First-principles data

potassium titanium fluoride KTiF$_{5}$ [Imma] / DFT-PBEsol / calculated smallest direct gap: 4.57 eV